Computed values

Crystal  Space group  Theory  VB1–VB2 splitting [eV]
CsAu2SbSe4  #23  r2SCAN+rVV10  0.39
cadmium selenite (CdSeO3)  #62  DFT-r2SCAN  0.00
γ-barium metaphosphate  -  DFT-r2SCAN  0.00
Ba8PtSi2O14  #12  DFT-r2SCAN  0.02
SrAl2C2  #164  DFT-r2SCAN  0.00
YAs2O4Cl  #90  DFT-r2SCAN  0.00
Rb3Pm(BO3)2  #164  DFT-r2SCAN  0.17
RbTl2ZnBr5  #140  r2SCAN+rVV10  0.00